compound	space group	case	method	remark	result	expt.
Tl2Ac2US6	C2/m	-	r2SCAN+rVV10	-	n-type DOS effective mass 6.3 m0; conduction band effective density of states N_c at room temperature 4e+20 per cm³; gap to the next-higher conduction band in the same spin channel 0.21 eV; m_h* 30 m0; m_h* (DOS) 13 m0; 300 K effective density of valence-band states N_V 1.2e+21 per cm³	-
ZnP3O9	Cc	-	r²SCAN	-	Zn local moment 0.08 μB	-
monoclinic hafnium oxide	P21/c	magnesium–strontium complex (MgHf–SrHf)	HSE06	Mg_Hf–Sr_Hf(-4) may not be converged	net spin magnetic moment m_s at defect charge -4 0 μB	-
Pd5SbP	P4/mmm	-	r²SCAN	-	real part of the dielectric function at 633 nm 1.5; imaginary part of the dielectric function at 633 nm 20	-
MgO (magnesium oxide)	-	hydrogen diffusing interstitially, rock-salt, charge state +1	r²SCAN	this method missed its lab check	ΔE_m for three-dimensional migration 0.34 eV	-
CuAlSnS4	Imma	free carriers (electrons)	HSE06 with spin–orbit coupling	-	S (900 K, doping 1e+18 cm⁻³) -606 μV K⁻¹; S (900 K, doping 1e+19 cm⁻³) -409 μV K⁻¹; S (900 K, doping 1e+20 cm⁻³) -216 μV K⁻¹; S (900 K, doping 1e+21 cm⁻³) -70 μV K⁻¹	-
SmTiGe	I4/mmm	(100) facet, 4.0 Å film	GGA-PBEsol	-	average nearest-neighbor distance 2.690 Å; vertical distance between the film's topmost and bottommost nuclei 2.547 Å; minimum distance between any two atoms 2.517 Å	-
a-Hf0.41Al0.39Si0.2O0.81N0.66	-	-	r2SCAN+rVV10	a learned potential made the glass; this method failed its lab check; its conductivities tend to be low	Allen–Feldman κ at 100 K 0.340 W/(m·K); Allen–Feldman κ at 150 K 0.504 W/(m·K); Allen–Feldman κ at 200 K 0.639 W/(m·K); Allen–Feldman κ at 250 K 0.743 W/(m·K); Allen–Feldman κ at 400 K 0.924 W/(m·K); Allen–Feldman κ at 500 K 0.985 W/(m·K)	-
Li13Sn5	P-3m1	-	r²SCAN	-	ρ × λ (worst axis) 45.3 ×10⁻¹⁶ Ω m²	-
KSc5S8	C2/m	-	r²SCAN	-	average QTAIM charge of K 0.88 e; average QTAIM charge of Sc 1.87 e; average QTAIM charge of S -1.28 e	-
N3SO2F (fluorosulfuryl azide)	Cc	at 1 GPa	HSE03	-	calculated smallest direct gap 5.846 eV	-
K2LiTiP2	Ibam	-	r²SCAN	-	electron occupation of the 3p subshell per potassium atom 6.0; VBM-referenced center of mass of the occupied K 3p partial DOS -15.26 eV; electron occupation of the 3d subshell per titanium atom 2.8; VBM-referenced center of mass of the occupied Ti 3d partial DOS -1.76 eV; electron occupation of the 3p subshell per phosphorus atom 4.5; VBM-referenced center of mass of the occupied P 3p partial DOS -2.30 eV	-
La4CuAl3O12	Im-3m	-	r²SCAN	-	bulk modulus K 206 GPa	-
Mg3Ni4Ge4	Immm	-	r²SCAN	-	calculated E_g 0.00 eV	-
SrCu2(SeO3)2Cl2	P21	-	r2SCAN+U	-	theoretical density 4.30 g/cm³; energy above the convex hull of competing phases -13 meV per atom	-
CeIr3Si2	P6/mmm	-	r²SCAN	-	DOS at E_F 0.62 per eV per atom	-
InGaSe3	P21/m	-	HSE06	-	calculated E_g 1.89 eV	-
Pd5GaAs	P4/mmm	-	r2SCAN with spin–orbit coupling	The undoped crystal's own electrons and holes change the coefficient by 10 μV/K or more up to 10²⁰ per cm³ at 300 K, up to 10²¹ at 600 K and up to 10²¹ at 900 K, and the second set's often at heavier doping and lower temperature too. Those values hang on the overlap, and on giving electrons and holes the same relaxation time. r2SCAN can close a real gap	undoped Seebeck coefficient at room temperature in the density-of-states scattering model 9 μV K⁻¹; undoped Seebeck coefficient at 600 K in the density-of-states scattering model 17 μV K⁻¹; undoped Seebeck coefficient at 900 K in the density-of-states scattering model 22 μV K⁻¹	-
Sc3RuGa3Si2	P-62m	-	r²SCAN	-	reflectance at 450 nm 55 %; reflectance at 550 nm 47 %; reflectance at 633 nm 48 %; reflectance at 650 nm 50 %	-
GeOSe	P21/c	at 300 K	r2SCAN+rVV10	-	C_V/V 1.58 MJ/(m³ K)	-
wurtz-kesterite Ag2FeSiS4	-	-	r2SCAN and HSE06	-	highest longitudinal piezoelectric constant e 0.35 C m⁻²; largest longitudinal piezoelectric charge coefficient 6.8 pC/N; maximum shear piezoelectric response d_shear 10.9 pC/N; hydrostatic charge coefficient d_h (absolute value) 1.2 pC/N; piezoelectric voltage constant g_33 maximized over crystal orientation 88.2 mV m/N; largest electromechanical coupling k_t² 1.5 %	-
lutetium aluminum garnet (LuAG)	-	-	r²SCAN	-	average linear thermal expansivity at room temperature 6.7 10⁻⁶/K; linear thermal expansivity α averaged over the range 300–1000 K 8.2 10⁻⁶/K; mean linear CTE at room temperature (full QHA) 6.9 10⁻⁶/K; mode-averaged Grüneisen parameter ⟨γ⟩ at room temperature 1.38; thermal pressure slope α_V·K_T at room temperature 3.8 MPa/K; ΔV_ZP/V_static 0.76 % of volume	linear thermal expansion coefficient = 6.13 10⁻⁶/K (300 K)
W2Nb2CN3	Amm2	on the lattice of Ta2Nb2CN3	r²SCAN	-	average nearest-neighbor distance 2.221 Å; average distance from the W site to its 6 nearest neighbors 2.219 Å	-
Ba3Ta5O15	P4/mbm	-	r²SCAN	-	average QTAIM charge of Ba 1.63 e; average QTAIM charge of Ta 2.97 e; average QTAIM charge of O -1.32 e	-